{"formula": "TmCuO2", "sg": "R-3m", "xc": "r²SCAN", "remark": "4f moments left out", "net magnetic moment [μB/formula unit]": 0.00}
{"formula": "CrPt5", "sg": "P4/mmm", "xc": "LDA", "magnetic moment [μB/formula unit]": 0.00}
{"formula": "PrCu16Zn7AlGe7S32", "sg": "Cm", "xc": "B3LYP", "remark": "4f moments left out", "magnetic moment [μB per formula unit]": 0.00}
{"formula": "La3BiTe3", "sg": "R3c", "xc": "r2SCAN+rVV10", "magnetic moment per formula unit [μB]": 0.00}
{"formula": "RuCoNi", "sg": "P3m1", "xc": "r²SCAN", "remark": "another spin order may be lower", "net moment [μB/formula unit]": 2.90}
{"formula": "ScI2Br", "sg": "C2/m", "xc": "r2SCAN+rVV10", "total magnetic moment per formula unit [μB]": 0.00}
{"formula": "YbCd2Sn", "sg": "P4/mmm", "xc": "BEEF-vdW", "net moment [μB/formula unit]": 0.00}
{"formula": "Ca2YN2", "sg": "R-3m", "xc": "r2SCAN+rVV10", "net moment [μB per formula unit]": 0.00}
{"formula": "Fe9Co2Ni", "sg": "P4/mmm", "xc": "GGA-PBEsol", "remark": "another spin order may be lower", "net magnetic moment [μB per formula unit]": 26.50}
{"formula": "PbHf2SiO8", "sg": "I-42m", "xc": "r²SCAN", "net moment per formula unit [μB]": 0.00}
{"formula": "YNi", "sg": "Pm-3m", "xc": "r²SCAN", "total spin moment [μB/formula unit]": 0.00}
{"formula": "Ni(H2PO4)2·2H2O", "sg": "P21/c", "xc": "r2SCAN+U+rVV10", "magnetic moment [μB per formula unit]": 0.00}
{"formula": "CuGe2Sn3O6", "sg": "P4mm", "xc": "LDA", "magnetic moment [μB per formula unit]": 0.00}
{"formula": "Mn2Sn", "sg": "P63/mmc", "xc": "r²SCAN", "total spin moment per formula unit [μB]": 0.00}
{"formula": "MgCuIn", "sg": "F-43m", "xc": "r²SCAN", "total spin moment per formula unit [μB]": 0.00}
{"formula": "CsErS2", "sg": "R-3m", "xc": "LDA+U", "remark": "other calculations of this phase find no net moment", "magnetic moment [μB/formula unit]": 3.0}
{"formula": "SrBiFeTiO6", "sg": "R3", "xc": "LDA+U", "remark": "not the ground state", "total magnetic moment per formula unit [μB]": 5.0}
{"formula": "AgTlMnTe2", "sg": "F222", "xc": "r²SCAN", "total spin moment [μB per formula unit]": 0.00}
{"formula": "LiGaSnSe4", "sg": "I-4", "xc": "r2SCAN+rVV10", "net moment per formula unit [μB]": 0.00}
{"formula": "Mn2Ga2S5", "sg": "P-3m1", "xc": "rVV10", "remark": "not the ground state", "net moment per formula unit [μB]": 9.39}
{"formula": "Pd3NiAu2", "sg": "P4/mmm", "xc": "GGA-PBEsol", "remark": "another spin order may be lower", "total magnetic moment per formula unit [μB]": 1.33}
{"formula": "La2MgFeO6", "sg": "I4/m", "xc": "GGA-PBE", "magnetic moment per formula unit [μB]": 2.0}
{"formula": "Mn16O31Se", "sg": "Fmm2", "xc": "r2SCAN+U", "remark": "the magnetic order is undecided", "total spin moment [μB per formula unit]": 36.0}
{"formula": "BaAg2O4", "sg": "I41/a", "xc": "HSE06", "net moment [μB/formula unit]": 0.00}